First-principles data

With r²SCAN, we obtain for InCa2SbN (P4/mmm) a Vzz(Ca) of -7.53 ×10²¹ V/m², an asymmetry parameter η of the Ca EFG tensor of 0.02, a Ca quadrupolar coupling constant CQ (absolute value) of 7.43 MHz, a maximum calcium nuclear quadrupole resonance (NQR) frequency of 1.59 MHz, a Vzz(In) of -16.4 ×10²¹ V/m² and an asymmetry parameter η of the In EFG tensor of 0.00.